Simulation summary

Cs₂CaHgF₆ [No. 225] by a learned potential, at 300 K with vibrations, on a structure that the potential relaxed and DFT didn't => finite-temperature volume V at room temperature (MLIP, vibrations included) 18.66 Å³ per atom